Calculated properties

(103)-oriented Fe2DyGe2 surface (space group I4/mmm, No. 139), terminated by Fe over Ge / DFT-r2SCAN / shift of the outer Fe atoms toward the vacuum, relative to the slab midplane: -0.47 Å
CrSe3O8H (space group P21/c, No. 14) / r2SCAN+U / atomic volume: 13.7 Å^3/atom
TiZr48Si15 (space group P1, No. 1) / DFT-r2SCAN / bulk elastic modulus: 115 GPa
W2Ta (space group P63/mmc, No. 194) / vdW-DF3-opt1 / calculated E_gap: 0.00 eV
Sn3Ti on amorphous Al2O3 / r2SCAN with HSE06 band edges (remark: a learned potential made the glass; doubtful) / p-type Schottky barrier height: 4.22 eV
Y2SiCl2 (space group P-3m1) / r2SCAN+rVV10 / average atomic basin volume of yttrium from Bader analysis: 15.8 Å3 / average atomic basin volume of silicon from Bader analysis: 33.4 Å3 / average atomic basin volume of chlorine from Bader analysis: 32.3 Å3
C26H34N4 (space group P-1, No. 2), at 2 gigapascals / r2SCAN+rVV10 / CBM effective mass: 1.92 mₑ
Ni4Mn (space group I4/m, No. 87) / DFT-r2SCAN / ε_2^inter(3 eV): 12 / ε_2^inter(5 eV): 7.1
GaV2C MAX phase / DFT-r2SCAN / plasma energy: 4.01 eV / root-mean-square Fermi velocity: 3.48 ×10⁵ m/s / ρλ: 11.8 ×10⁻¹⁶ Ω m² / lowest free-carrier plasma energy: 2.85 eV / ω_p,max: 4.48 eV / resistivity scaling figure of merit ρλ for the best axis: 9.97 ×10⁻¹⁶ Ω m²
MgCdTe2 (space group P3m1) / r2SCAN+rVV10 / Cd 4d orbital occupancy per atom: 10 / mean energy of the filled cadmium 4d states measured from the valence band edge: -8.33 eV / Te 5s orbital occupancy per atom: 1.9 / mean energy of the filled tellurium 5s states measured from the valence band edge: -10.55 eV / Te 5p orbital occupancy per atom: 5.2 / mean energy of the filled tellurium 5p states measured from the valence band edge: -1.88 eV
ordered PdTe0.5Se1.5 (space group C2/m, No. 12) / r2SCAN+rVV10 / unscreened free-electron (Drude) plasma energy: 4.26 eV / minimum unscreened plasma energy over polarizations: 3.87 eV / lowest-energy plasmon: 5.26 eV / plasmonic figure of merit −ε′/ε″ at 633 nm: 0.51 / solar energy absorption of an opaque layer: 30 % / visible light transmission (VLT) through a 10 nm film: 18 %
BiInZn (space group F-43m, No. 216) / r2SCAN+rVV10 / calculated energy gap including spin-orbit interaction: 0.00 eV
VCdAg2Te4 (space group I-42m, No. 121) / DFT-r2SCAN / magnetization M: 0.13 μ_B/atom
SnRh2As (space group Pmn21, No. 31) / DFT-r2SCAN / avg. Bader charge (Rh): -0.37 e / avg. Bader charge (Sn): 0.73 e / avg. Bader charge (As): 0.02 e
Ta(110) on HfO2(101) (tetragonal zirconia structure) / r2SCAN+rVV10 / interface spacing: 1.30 Å
Ru2Sc3Ca (space group P4/mmm, No. 123) / DFT-r2SCAN / interstitial electron count per f.u.: 0.57
SnGa2CaO6 (space group R-3, No. 148), p-type transport / r2SCAN + spin-orbit coupling / Seebeck coefficient S at T = 600 K and doping concentration 1e+18 cm⁻³: 894 μV K⁻¹ / Seebeck coefficient S at T = 600 K and doping concentration 1e+19 cm⁻³: 696 μV K⁻¹ / Seebeck coefficient S at T = 600 K and doping concentration 1e+20 cm⁻³: 498 μV K⁻¹ / Seebeck coefficient S at T = 600 K and doping concentration 1e+21 cm⁻³: 300 μV K⁻¹
W2VCN2 (space group P-6m2, No. 187) / PBEsol+DMFT / largest long-lived d-shell local moment in the paramagnetic state: 0.152 μB / largest equal-time local magnetic moment of any d shell: 1.708 μB
PuTlNa2Cl8 (space group P2/m, No. 10) / r2SCAN+rVV10 shifted to the HSE06 gap / refractive index for 589 nm light polarised at an angle of 29° to the a-axis: 1.77 / RI at 589 nm (32° from the c axis): 1.88 / refractive index n along [010] at λ = 589 nm: 1.96
Sr5P2O2 (space group I4/mmm, No. 139) / DFT-r2SCAN / ΔH_f: -1.94 eV/atom
P42/mnm TiO2(100) grown on F-43m ZnSe(100) / r2SCAN+rVV10 with HSE06 band edges / valence-band offset (TiO2 minus ZnSe): -2.77 eV / conduction-band offset (TiO2 minus ZnSe): -1.74 eV
Sr5OS4 (space group I4, No. 79) / r2SCAN+rVV10 / nearest-neighbour Sr–O distance: 2.47 Å / nearest-neighbour Sr–S distance: 2.91 Å
amorphous Al57Si33B10 oxide / DFT-r2SCAN (remark: a learned potential made the glass) / static dielectric constant: 5.903
(110)-oriented PbZrO4 surface (space group I41/a, No. 88), 3.7-Å-thick slab / DFT-r2SCAN / surface ionisation energy: 6.90 eV